Simulation summary

Sc3Co (space group Pnma, orthorhombic) by r2SCAN => colour CIELAB (L*) 78, colour CIELAB (a*) 2, colour CIELAB (b*) -2, colour CIELAB (C*) 2
Mg2Pt3Sb (space group R-3m) by r2SCAN => colour CIELAB (L*) 84, colour CIELAB (a*) 0.00, colour CIELAB (b*) 11, colour CIELAB (C*) 11
TiW4B6 (space group Cmmm) by r2SCAN => colour CIELAB (L*) 81, colour CIELAB (a*) 1, colour CIELAB (b*) 8, colour CIELAB (C*) 8
BaCaCu2Si2 (space group P-3m1, trigonal) by r2SCAN => colour CIELAB (L*) 80, colour CIELAB (a*) -2, colour CIELAB (b*) 8, colour CIELAB (C*) 8
ScPdPt2 (space group P4/mmm) by r2SCAN => colour CIELAB (L*) 83, colour CIELAB (a*) -3, colour CIELAB (b*) 0.00, colour CIELAB (C*) 3
Ca2Rh3PdAs4 (space group P-4m2, tetragonal) by r2SCAN => colour CIELAB (L*) 74, colour CIELAB (a*) 0.00, colour CIELAB (b*) 9, colour CIELAB (C*) 9
Ta5Mo4Pd (space group P4/mmm, tetragonal) by r2SCAN => colour CIELAB (L*) 80, colour CIELAB (a*) 2, colour CIELAB (b*) 5, colour CIELAB (C*) 5
Ti6V7 (space group R-3m, rhombohedral) by r2SCAN => colour CIELAB (L*) 84, colour CIELAB (a*) -2, colour CIELAB (b*) 2, colour CIELAB (C*) 3
Y3Mg3Pd2Au (space group P-62m, hexagonal) by r2SCAN => colour CIELAB (L*) 83, colour CIELAB (a*) -3, colour CIELAB (b*) 10, colour CIELAB (C*) 11
Au8In2Al3 (space group Cmmm, orthorhombic) by r2SCAN => colour CIELAB (L*) 91, colour CIELAB (a*) 0.00, colour CIELAB (b*) 1, colour CIELAB (C*) 1
La6ScZn5 (space group Cmmm, orthorhombic) by r2SCAN => colour CIELAB (L*) 82, colour CIELAB (a*) 2, colour CIELAB (b*) -3, colour CIELAB (C*) 3
La2CuAu3Ge4 (space group P-4m2, tetragonal) by r2SCAN => colour CIELAB (L*) 78, colour CIELAB (a*) 0.00, colour CIELAB (b*) 1, colour CIELAB (C*) 1